* ThBi2O4F2 (#139): r²SCAN unit cell volume (Z = 2) 266.2 Å³, volume per atom 14.79 Å³
* InAgCu (#9): PET-OMat-S (machine-learned potential) unit cell volume (Z = 4) 214.2 Å³, volume per atom 17.85 Å³
* scandium(III) sulfide (#12): r²SCAN unit cell volume (Z = 4) 427.2 Å³
* ordered SrCd2Al0.5In0.5Si (#5): r²SCAN unit cell volume (20 atoms) 477.8 Å³